Computed values

Formula  Space group  Functional  Result
MnTa$_{4}$S$_{10}$  R3m, #160  r²SCAN+rVV10  Mn 3d PDOS at E$_{F}$ (states/eV/Mn atom) 0.17; Ta 5d PDOS at E$_{F}$ (states/eV/Ta atom) 1.23; S 3p PDOS at E$_{F}$ (states/eV/S atom) 0.17
Rh$_{3}$PtBi$_{4}$  P2/m, #10  r2SCAN  Rh 4d PDOS at E$_{F}$ (states/eV/Rh atom) 0.71; Pt 5d PDOS at E$_{F}$ (states/eV/Pt atom) 0.35; Bi 6s PDOS at E$_{F}$ (states/eV/Bi atom) 0.093; Bi 6p PDOS at E$_{F}$ (states/eV/Bi atom) 0.43
Fr$_{2}$PtSb  Amm2, #38  r²SCAN+rVV10  Pt 5d PDOS at E$_{F}$ (states/eV/Pt atom) 0.34; Sb 5s PDOS at E$_{F}$ (states/eV/Sb atom) 0.003; Sb 5p PDOS at E$_{F}$ (states/eV/Sb atom) 0.57
Nb2PdCu  P4/mmm  r2SCAN  Nb 4d PDOS at E$_{F}$ (states/eV/Nb atom) 0.91; Pd 4d PDOS at E$_{F}$ (states/eV/Pd atom) 0.27; Cu 3d PDOS at E$_{F}$ (states/eV/Cu atom) 0.15
Sr$_{7}$CaMn$_{4}$Fe$_{4}$O$_{24}$  R3m, #160  r²SCAN+U  Sr 4d PDOS at E$_{F}$ (states/eV/Sr atom) 0.009; Ca 3d PDOS at E$_{F}$ (states/eV/Ca atom) 0.010; Mn 3d PDOS at E$_{F}$ (states/eV/Mn atom) 0.040; Fe 3d PDOS at E$_{F}$ (states/eV/Fe atom) 0.12; O 2p PDOS at E$_{F}$ (states/eV/O atom) 0.29
Ti$_{2}$FeCo$_{3}$  R$\bar{3}$m, #166  r2SCAN  Ti 3d PDOS at E$_{F}$ (states/eV/Ti atom) 0.92; Fe 3d PDOS at E$_{F}$ (states/eV/Fe atom) 0.56; Co 3d PDOS at E$_{F}$ (states/eV/Co atom) 0.87
YZrPSe  R3m, #160  r2SCAN  Y 4d PDOS at E$_{F}$ (states/eV/Y atom) 0.29; Zr 4d PDOS at E$_{F}$ (states/eV/Zr atom) 0.65; P 3p PDOS at E$_{F}$ (states/eV/P atom) 0.031; Se 4p PDOS at E$_{F}$ (states/eV/Se atom) 0.041
Ni$_{8}$Sn  I4/mmm, #139  r2SCAN  Ni 3d PDOS at E$_{F}$ (states/eV/Ni atom) 1.04; Sn 5s PDOS at E$_{F}$ (states/eV/Sn atom) 0.084; Sn 5p PDOS at E$_{F}$ (states/eV/Sn atom) 0.21
Ti$_{8}$PdAg$_{3}$  P4/mmm, #123  r2SCAN  Ti 3d PDOS at E$_{F}$ (states/eV/Ti atom) 0.58; Pd 4d PDOS at E$_{F}$ (states/eV/Pd atom) 0.19; Ag 4d PDOS at E$_{F}$ (states/eV/Ag atom) 0.038
CaLa$_{2}$Pd$_{4}$Al$_{3}$  P$\bar{4}$m2, #115  r2SCAN  Ca 3d PDOS at E$_{F}$ (states/eV/Ca atom) 0.54; La 5d PDOS at E$_{F}$ (states/eV/La atom) 1.12; La 4f PDOS at E$_{F}$ (states/eV/La atom) 0.098; Pd 4d PDOS at E$_{F}$ (states/eV/Pd atom) 0.22; Al 3p PDOS at E$_{F}$ (states/eV/Al atom) 0.86
MgAu2In2  Pmmn  r2SCAN  Au 5d PDOS at E$_{F}$ (states/eV/Au atom) 0.057; In 5s PDOS at E$_{F}$ (states/eV/In atom) 0.082; In 5p PDOS at E$_{F}$ (states/eV/In atom) 0.37
BaAgF4  Cmcm  r2SCAN  Ag 4d PDOS at E$_{F}$ (states/eV/Ag atom) 0.85; Ba 5d PDOS at E$_{F}$ (states/eV/Ba atom) 0.007; F 2p PDOS at E$_{F}$ (states/eV/F atom) 0.16
V  Pmma  r2SCAN  V 3d PDOS at E$_{F}$ (states/eV/V atom) 1.07
Ti$_{4}$GaCN$_{2}$  P6$_{3}$/mmc, #194  r2SCAN  Ti 3d PDOS at E$_{F}$ (states/eV/Ti atom) 0.85; Ga 4s PDOS at E$_{F}$ (states/eV/Ga atom) 0.007; Ga 4p PDOS at E$_{F}$ (states/eV/Ga atom) 0.084; C 2p PDOS at E$_{F}$ (states/eV/C atom) 0.20; N 2p PDOS at E$_{F}$ (states/eV/N atom) 0.090
ZrCoRuSi$_{2}$  I$\bar{4}$m2, #119  r2SCAN  Zr 4d PDOS at E$_{F}$ (states/eV/Zr atom) 0.66; Co 3d PDOS at E$_{F}$ (states/eV/Co atom) 0.58; Ru 4d PDOS at E$_{F}$ (states/eV/Ru atom) 0.42; Si 3p PDOS at E$_{F}$ (states/eV/Si atom) 0.10
WMo$_{2}$  P$\bar{1}$, #2  r2SCAN  W 5d PDOS at E$_{F}$ (states/eV/W atom) 0.36; Mo 4d PDOS at E$_{F}$ (states/eV/Mo atom) 0.44
LaCu$_{4}$Ag$_{8}$  I4/mmm, #139  r2SCAN  La 5d PDOS at E$_{F}$ (states/eV/La atom) 1.04; La 4f PDOS at E$_{F}$ (states/eV/La atom) 0.094; Cu 3d PDOS at E$_{F}$ (states/eV/Cu atom) 0.093; Ag 4d PDOS at E$_{F}$ (states/eV/Ag atom) 0.046
Pt$_{6}$B  Fddd, #70  r2SCAN  Pt 5d PDOS at E$_{F}$ (states/eV/Pt atom) 1.07; B 2p PDOS at E$_{F}$ (states/eV/B atom) 0.081
Sc$_{5}$Pd$_{2}$As  I4/mcm, #140  r2SCAN  Sc 3d PDOS at E$_{F}$ (states/eV/Sc atom) 0.83; Pd 4d PDOS at E$_{F}$ (states/eV/Pd atom) 0.11; As 4s PDOS at E$_{F}$ (states/eV/As atom) 0.018; As 4p PDOS at E$_{F}$ (states/eV/As atom) 0.085
LaAgSb$_{2}$  P4/nmm, #129  r²SCAN+rVV10  La 5d PDOS at E$_{F}$ (states/eV/La atom) 0.12; La 4f PDOS at E$_{F}$ (states/eV/La atom) 0.048; Ag 4d PDOS at E$_{F}$ (states/eV/Ag atom) 0.031; Sb 5s PDOS at E$_{F}$ (states/eV/Sb atom) 0.018; Sb 5p PDOS at E$_{F}$ (states/eV/Sb atom) 0.20
BaIrAgIn$_{2}$  P4/mmm, #123  r2SCAN  Ba 5d PDOS at E$_{F}$ (states/eV/Ba atom) 0.68; Ir 5d PDOS at E$_{F}$ (states/eV/Ir atom) 0.35; Ag 4d PDOS at E$_{F}$ (states/eV/Ag atom) 0.016; In 5s PDOS at E$_{F}$ (states/eV/In atom) 0.026; In 5p PDOS at E$_{F}$ (states/eV/In atom) 0.25
Rb$_{5}$CeO$_{4}$  Cmmm, #65  r²SCAN+rVV10  Ce 5d PDOS at E$_{F}$ (states/eV/Ce atom) 0.004; Ce 4f PDOS at E$_{F}$ (states/eV/Ce atom) 0.015; O 2p PDOS at E$_{F}$ (states/eV/O atom) 0.010
Pd5AuSe8  F-43m  r2SCAN  Pd 4d PDOS at E$_{F}$ (states/eV/Pd atom) 0.43; Au 5d PDOS at E$_{F}$ (states/eV/Au atom) 0.24; Se 4p PDOS at E$_{F}$ (states/eV/Se atom) 0.48
YFeAl$_{11}$  C2/m, #12  r2SCAN  Y 4d PDOS at E$_{F}$ (states/eV/Y atom) 0.56; Fe 3d PDOS at E$_{F}$ (states/eV/Fe atom) 0.92; Al 3p PDOS at E$_{F}$ (states/eV/Al atom) 0.21
K$_{3}$Fe$_{5}$F$_{15}$  Pbam, #55  r²SCAN+U  Fe 3d PDOS at E$_{F}$ (states/eV/Fe atom) 1.51; F 2p PDOS at E$_{F}$ (states/eV/F atom) 0.036
V$_{5}$MoRu$_{2}$  I4/mmm, #139  r2SCAN  V 3d PDOS at E$_{F}$ (states/eV/V atom) 0.67; Mo 4d PDOS at E$_{F}$ (states/eV/Mo atom) 0.56; Ru 4d PDOS at E$_{F}$ (states/eV/Ru atom) 0.40
LaScAl$_{4}$  R$\bar{3}$m, #166  r2SCAN  La 5d PDOS at E$_{F}$ (states/eV/La atom) 0.89; La 4f PDOS at E$_{F}$ (states/eV/La atom) 0.089; Sc 3d PDOS at E$_{F}$ (states/eV/Sc atom) 1.22; Al 3p PDOS at E$_{F}$ (states/eV/Al atom) 0.35
NbRh$_{2}$Ir  P4/mmm, #123  r2SCAN  Nb 4d PDOS at E$_{F}$ (states/eV/Nb atom) 0.21; Rh 4d PDOS at E$_{F}$ (states/eV/Rh atom) 0.44; Ir 5d PDOS at E$_{F}$ (states/eV/Ir atom) 0.44
Mg$_{3}$Cu  Pnma, #62  r2SCAN  Cu 3d PDOS at E$_{F}$ (states/eV/Cu atom) 0.036
TaFe$_{2}$B$_{2}$  P2$_{1}$/m, #11  r2SCAN  Ta 5d PDOS at E$_{F}$ (states/eV/Ta atom) 0.49; Fe 3d PDOS at E$_{F}$ (states/eV/Fe atom) 0.72; B 2p PDOS at E$_{F}$ (states/eV/B atom) 0.15
Ru$_{2}$HfAl  P4/mmm, #123  r2SCAN  Ru 4d PDOS at E$_{F}$ (states/eV/Ru atom) 0.59; Hf 5d PDOS at E$_{F}$ (states/eV/Hf atom) 0.36; Al 3p PDOS at E$_{F}$ (states/eV/Al atom) 0.22
U4PdGa12  Im-3m  r2SCAN  U 6d PDOS at E$_{F}$ (states/eV/U atom) 0.31; U 5f PDOS at E$_{F}$ (states/eV/U atom) 0.66; Pd 4d PDOS at E$_{F}$ (states/eV/Pd atom) 0.12; Ga 4s PDOS at E$_{F}$ (states/eV/Ga atom) 0.022; Ga 4p PDOS at E$_{F}$ (states/eV/Ga atom) 0.11